Within r2SCAN, tetragonal GaCuRh₂Y₄ [P4/mmm] is found to have a DOS at EF of 0.60 per eV per atom.
Pb2(SO4)F2 [C2/c] was studied in r2SCAN, where its specific isochoric heat capacity cv at T = 298 K equals 0.315 kJ/(kg K).
Within r2SCAN, monoclinic IrSnS [P2₁/c] is found to have an energy separation between the two highest valence bands of 0.80 eV.
Within HSE06, monoclinic In₃AsSe₃ [Cm] is found to have a calculated band-gap energy of 0.91 eV.
Within ωB97X, PbZrO3 [R-3c] (remark: doubtful: the step to a band edge, which was taken from another method's bands, may not hold here) is found to have a photon energy at which the absorption coefficient reaches 10 μm⁻¹ of 8.844 eV, a reflectivity at 589 nm of 10.61 %, a real refractive index (589 nm) of 1.966 and a real refractive index (193 nm) of 2.187. In experiments on PbZrO3 (Pbam), the refractive index is 2.18 (at 589 nm, middle principal value).
a film of Ti₃Mn on Al₂O₃ was studied in r²SCAN with HSE06 band edges (remark: a learned potential made the glass; doubtful), where its hole injection barrier equals 4.672 eV.
Within r2SCAN, cubic Ir₄MgCa [F4̄3m] is found to have a density of states at the Fermi level with spin-orbit coupling of 0.88 per eV per atom and a cohesive energy with SOC of 5.28 eV per atom.
hexagonal BiBaLi [P6₃/mmc] (T/K = 600) was studied in r²SCAN+rVV10, where its third-order anharmonic force in classically sampled thermal configurations as a percent of the harmonic force equals 26, its percentage of the inverse lifetime of heat-carrying phonons due to four-phonon collisions equals 34 and its wave-like tunneling share of κL in percent equals 4.
Within r²SCAN0, hexagonal GaInO₃ [P6₃/mmc] is found to have a ΔEf of -2.01 eV per atom.
Within rev-vdW-DF2, KBH4 [P42/nmc] is found to have a ΔEf of -0.41 eV per atom. Experimentally, KBH4 (Fm-3m) has a formation enthalpy of -227.4 kJ/mol (298 K).
Within r²SCAN+rVV10 with HSE06 band edges, SiC(100) (F4̄3m) on stannite Cu₂CdSnTe₄(001) is found to have a VBM of SiC relative to Cu₂CdSnTe₄ of -2.19 eV and a CBM of SiC relative to Cu₂CdSnTe₄ of -0.47 eV.
Within r²SCAN+rVV10, Zr₀.₆₃Si₀.₃₁Hf₀.₀₆Ox glass (remark: a learned potential made the glass) is found to have a harmonic vibrational heat capacity per unit mass at 500 K of 0.590 kJ/(kg K) and a harmonic vibrational heat capacity per unit mass at 600 K of 0.616 kJ/(kg K).
Within r²SCAN+U, tetragonal SnCu₃O₄ [I4̄2m] is found to have an EFG tensor eigenvalue Vzz for Sn of 7.03 ×10²¹ V/m², an EFG asymmetry (Sn) of 0.00, an EFG tensor eigenvalue Vzz for O of 5.48 ×10²¹ V/m², an EFG asymmetry (O) of 0.53, an absolute value of eQV_zz/h at the oxygen nucleus of 3.39 MHz and a highest nuclear quadrupole resonance frequency of oxygen of 0.969 MHz.
Within r2SCAN, monoclinic ZnPt₂Ca₂ [C2/c] is found to have a Ca 3d contribution to N(EF) in states per eV per Ca atom of 0.24, a Pt 5d contribution to N(EF) in states per eV per Pt atom of 0.14 and a Zn 3d contribution to N(EF) in states per eV per Zn atom of 0.009.
tetragonal CoCu₂Ba₂O₂S₂ [I4/mmm] was studied in r2SCAN, where its magnetic moment per atom equals 0.00 μB per atom.
Within r2SCAN, HfTiP [Pnma] is found to have an EFG tensor eigenvalue Vzz for Hf of -3.55 ×10²¹ V/m², an EFG asymmetry (Hf) of 0.94, an absolute value of eQV_zz/h at the hafnium nucleus of 289 MHz, a highest nuclear quadrupole resonance frequency of hafnium of 56.0 MHz, an EFG tensor eigenvalue Vzz for Ti of -1.30 ×10²¹ V/m² and an EFG asymmetry (Ti) of 0.12.
tetragonal Sc₃S₄ [I4/mmm] was studied in r2SCAN, where its density equals 3.17 g/cm³, its signed distance to the hull of all other phases (positive above) equals 49 meV/atom, its atomisation energy per atom equals 5.58 eV per atom and its density of states at the Fermi level equals 0.26 per eV per atom.
orthorhombic SnMgBaSb₂ [Cmc2₁] was studied in r²SCAN+rVV10, where its CIELAB lightness L* equals 74, its CIELAB a* equals 3, its yellowness (b*) equals -2 and its C* value in CIELAB color space equals 4.
tetragonal Fe₃MnTi₄ [P4/mmm] was studied in r2SCAN, where its Neel temperature equals 392 K, its MFA critical temperature Tc equals 686 K and its asymptotic Curie temperature equals 684 K.
Within HSE06, orthorhombic SrCmVO₄ [Aem2] is found to have a magnitude of the largest Cm magnetic moment within an atomic sphere of 6.35 μB and a size of the largest magnetic moment inside any vanadium atomic sphere of 1.47 μB.
double perovskite TaCrCa₂O₆ was studied in r²SCAN+U, where its bulk/shear modulus ratio equals 1.74, its longitudinal acoustic velocity equals 7.43 km/s, its transverse elastic wave velocity vt equals 4.24 km/s, its vm equals 4.71 km/s, its θD equals 622 K and its glass limit of κ_lat equals 1.7 W/mK.
Within SCAN, tetragonal InFeHf₂ [P4/mmm] (remark: doubtful) is found to have a ⟨vF⟩ of 2.844 10⁵ m/s.
cubic BiSnAu [P4̄3m] was studied in MACE-MPA-0 (machine-learned potential), where its average volume per atom equals 27.9 Å^3/atom.
orthorhombic TaCrO₅ [Pnma] was studied in r²SCAN+U, where its mean Bader effective charge QB of Cr equals 2.19 e, its mean Bader effective charge QB of Ta equals 3.08 e and its mean Bader effective charge QB of O equals -1.05 e.